## monoclinic Na₂LaAgB₂O₆ (P2₁/c)
DFT-HSE06 results
unit cell volume: 621.6 Å³
number of atoms in the cell: 48

## monoclinic ZnNi (C2/m)
DFT-PBE results
volume of the conventional unit cell (Z = 2): 48.40 Å³
volume per atom: 12.10 Å³